Simulation summary

1. Ru3ZnGe2 (space group P4/mmm): MACE-MPA-0 (machine-learned potential) highest Γ-point phonon frequency of the simulation cell 230.9 cm^-1
2. B3P2Sb (space group Imm2, orthorhombic): PBEsol highest Γ-point phonon frequency of the simulation cell 789.8 cm^-1
3. TaCsOBr2Cl2 (space group C2, monoclinic): r2SCAN+D3(BJ)-ATM highest Γ-point phonon frequency of the simulation cell 617.8 cm^-1
4. ordered Mg0.5Cd0.5Se (space group I41/amd, tetragonal): LDA highest Γ-point phonon frequency of the simulation cell 225.4 cm^-1